DFT results

| crystal | space group | method | remark | result |
|---|---|---|---|---|
| Hf$_{4}$SiP | P4/mcc | r²SCAN | - | cell volume V (Z = 2) 216.8 Å³ |
| TiCu$_{2}$Ge | P4/mmm | OFR2 | - | cell volume V (Z = 1) 53.66 Å³; volume per atom 13.42 Å³ |
| PdPt$_{8}$ | I4/mmm | r²SCAN | - | cell volume V 274.9 Å³; number of atoms in the cell 18 |
| Ag4BN2Cl | P4/mmm | optB88-vdW | - | cell volume V 134.0 Å³; number of formula units Z 1 |
| Lu$_{4}$PdCd | F-43m | SevenNet-0 (machine-learned potential) | - | cell volume V (96 atoms) 2417 Å³ |
| WCS | C2/m | PBE | - | cell volume V (12 atoms) 143.5 Å³ |
| LaCu2BiO2Se2 | P4mm | r2SCAN+D3(BJ) | - | cell volume V (Z = 1) 139.1 Å³; volume per atom 17.39 Å³ |
| PdIn | P6/mmm | SCAN | - | cell volume V 120.4 Å³; number of atoms in the cell 6 |
| Ge$_{2}$Se$_{3}$ | Cmcm | r2SCAN+rVV10 | - | cell volume V 558.4 Å³; number of formula units Z 4 |
| Co2Pd2Pt3 | Imm2 | PBEsol | - | cell volume V (Z = 2) 193.2 Å³ |
| TaMoCoRh | Pmmm | PBEsol | - | cell volume V (4 atoms) 55.88 Å³ |
| AgZnGaS$_{3}$ | C222$_{1}$ | HSE06 | - | cell volume V (24 atoms) 506.4 Å³ |
| NbMo$_{3}$S$_{2}$Se$_{6}$ | P3m1 | r2SCAN+D3(BJ) | - | cell volume V 241.6 Å³; number of atoms in the cell 12; volume per atom 20.13 Å³ |
| SrLi$_{2}$PtPb | I4mm | MACE-MPA-0 (machine-learned potential) | - | cell volume V 236.7 Å³; number of formula units Z 2 |
| Ba$_{3}$(BO$_{3}$)$_{2}$ | R-3c | r²SCAN | - | cell volume V (hexagonal axes, Z = 6) 1061 Å³ |
| La$_{2}$MgSnO$_{6}$ | R-3 | r²SCAN | - | cell volume V (hexagonal axes, Z = 3) 386.7 Å³ |
| Sc$_{2}$Ge$_{2}$Te$_{5}$ | P-3m1 | rev-vdW-DF2 | - | cell volume V 256.7 Å³; number of formula units Z 1; volume per atom 28.53 Å³ |
| Ba$_{5}$Bi$_{2}$OS | P4/mmm | r²SCAN | - | cell volume V 337.4 Å³; number of formula units Z 1 |
| MgCdSc$_{3}$Ag | I4/mmm | r²SCAN | - | cell volume V (24 atoms) 515.9 Å³ |
| Ni2CuAl3 | P3m1 | EAM (force field) | doubtful: it relaxed to a cell whose proportions differ from the given one's by over 8% | cell volume V (6 atoms) 84.11 Å³ |
| ZnSnTe$_{2}$ | R-3m | LDA | - | cell volume V (hexagonal axes, 24 atoms) 626.4 Å³; volume per atom 26.10 Å³ |
| Au2Ag3 | Immm | HSE06 | - | cell volume V 175.9 Å³; number of formula units Z 2 |
| AlWMo | I4mm | PET-OMat-S (machine-learned potential) | - | cell volume V 94.21 Å³; number of atoms in the cell 6; volume per atom 15.70 Å³ |
| YCoOs | Imma | r²SCAN | - | cell volume V (12 atoms) 202.7 Å³; volume per atom 16.89 Å³ |
| VMo$_{3}$ | Fm-3m | PBEsol | - | cell volume V 235.0 Å³; number of formula units Z 4 |
| KAgCdS$_{2}$ | P2/c | MACE-MPA-0 (machine-learned potential) | - | cell volume V 282.1 Å³; number of atoms in the cell 10; volume per atom 28.21 Å³ |
| PdPtBe$_{2}$ | P4/mmm | r²SCAN | - | cell volume V 44.96 Å³; number of atoms in the cell 4 |
| Rh | Fm-3m | LDA | - | cell volume V (4 atoms) 53.15 Å³; volume per atom 13.29 Å³ |
| AuO$_{2}$ | R-3m | r2SCAN+rVV10 | - | cell volume V (hexagonal axes, Z = 3) 111.1 Å³ |
| Pb$_{2}$VO$_{4}$ | I4/mmm | PET-OMat-S (machine-learned potential) | - | cell volume V 201.7 Å³; number of formula units Z 2; volume per atom 14.40 Å³ |
| ZnHfO$_{3}$ | R3c | r²SCAN | - | cell volume V (hexagonal axes) 347.1 Å³; number of atoms in the cell 30; volume per atom 11.57 Å³ |
| RbLiHgTe | F-43m | PET-OMat-S (machine-learned potential) | - | cell volume V (Z = 4) 528.6 Å³ |